First-principles data

r²SCAN+U+rVV10 run on Tl6MnBr8 in Fm-3m finished: volume of the conventional unit cell = 2225 Å³, number of atoms in the cell = 60
N12 run on Ba2SrAl2SnS9 in P-3m1 finished: volume of the conventional unit cell (15 atoms) = 328.5 Å³, volume per atom = 21.90 Å³
DFT (PBEsol) run on Hf2As3S in P4mm finished: volume of the conventional unit cell (Z = 1) = 108.0 Å³
DFT (PBE) run on PbTiO2S in P4/mmm finished: volume of the conventional unit cell = 78.60 Å³, number of atoms in the cell = 5, volume per atom = 15.72 Å³
SevenNet-0 (machine-learned potential) run on In4Al2PSb5 in P3m1 finished: volume of the conventional unit cell = 389.3 Å³, number of atoms in the cell = 12
PET-OMAD-S (machine-learned potential) run on Cd3Hg2Te5 in I-4m2 finished: volume of the conventional unit cell = 688.2 Å³, number of atoms in the cell = 20
DFT (PBEsol) run on Cu2Fe2TeS3 in C2 finished: volume of the conventional unit cell (16 atoms) = 292.0 Å³
DFT (PBEsol) run on MnFe2Al3 in Cmmm finished: volume of the conventional unit cell = 172.9 Å³, number of formula units Z = 2, volume per atom = 14.41 Å³
r2SCAN meta-GGA run on CaMg2P2 in P-3m1 finished: volume of the conventional unit cell = 107.6 Å³, number of formula units Z = 1, volume per atom = 21.52 Å³
r²SCAN+rVV10 run on La2ZnRhSe6 in P21/c finished: volume of the conventional unit cell = 910.8 Å³, number of atoms in the cell = 40
r2SCAN meta-GGA run on MgZnNBr in Pna21 finished: volume of the conventional unit cell = 306.4 Å³, number of formula units Z = 4
DFT (PBE) run on 2H-GaSb finished: volume of the conventional unit cell = 120.1 Å³, number of atoms in the cell = 4
DFT (PBEsol) run on Pd5PtGe3 in Amm2 finished: volume of the conventional unit cell (Z = 2) = 266.9 Å³
MACE-MPA-0 (machine-learned potential) run on La2RuAlO6 in P4/mmm finished: volume of the conventional unit cell (10 atoms) = 118.7 Å³
MS2 run on fluorite-type AuAl2 finished: volume of the conventional unit cell (Z = 4) = 217.6 Å³
SevenNet-l3i5 (machine-learned potential) run on monoclinic HfO2 in P21/c finished: volume of the conventional unit cell (Z = 4) = 140.3 Å³
r2SCAN meta-GGA run on CaZn2N2 in P-3m1 finished: volume of the conventional unit cell (Z = 1) = 61.35 Å³
DFT (PBE) run on Ga2PSb in P3m1 finished: volume of the conventional unit cell = 101.0 Å³, number of formula units Z = 1, volume per atom = 25.26 Å³
MACE-MPA-0 (machine-learned potential) run on SrSnNb2O6 in P4/mmm finished: volume of the conventional unit cell (Z = 1) = 137.1 Å³
MACE-MPA-0 (machine-learned potential) run on Cs2PtC2 in P-3m1 finished: volume of the conventional unit cell = 150.4 Å³, number of formula units Z = 1, volume per atom = 30.08 Å³
r2SCAN meta-GGA run on Pd3Ag2Sb2 in R-3m finished: volume of the conventional unit cell (hexagonal axes) = 383.5 Å³, number of formula units Z = 3
DFT (PBEsol) run on Sc4TiN5 in Immm finished: volume of the conventional unit cell (Z = 2) = 213.6 Å³
MACE-MPA-0 (machine-learned potential) run on Pb2SbNbO6 in Amm2 finished: volume of the conventional unit cell (20 atoms) = 396.8 Å³
PET-OMat-S (machine-learned potential) run on PdPt2SbTe in P21/m finished: volume of the conventional unit cell (Z = 2) = 210.0 Å³
r2SCAN meta-GGA run on Li3Zn2B2O5(BO3) in Cm finished: volume of the conventional unit cell = 310.4 Å³, number of formula units Z = 2
PET-OMAD-S+D3(BJ) (machine-learned potential) run on NbOCl2Br in C2/m finished: volume of the conventional unit cell (Z = 4) = 447.0 Å³
optB86b-vdW run on antiperovskite Ca3SnO in Pm-3m finished: volume of the conventional unit cell (Z = 1) = 110.2 Å³
r²SCAN+rVV10 run on AuSbS3 in Pmmm finished: volume of the conventional unit cell (5 atoms) = 118.1 Å³
r2SCAN meta-GGA run on Na2Tl2PdO6 in C2/m finished: volume of the conventional unit cell = 306.2 Å³, number of formula units Z = 2
DFT (PBE) run on chalcopyrite ZnSnAs2 in I-42d finished: volume of the conventional unit cell (Z = 4) = 421.3 Å³
r²SCANh run on Ba16BiP7O24N8 in Cm finished: volume of the conventional unit cell = 1848 Å³, number of formula units Z = 2
r2SCAN meta-GGA run on CaYCuTe3 in P21/m finished: volume of the conventional unit cell (12 atoms) = 355.4 Å³, volume per atom = 29.62 Å³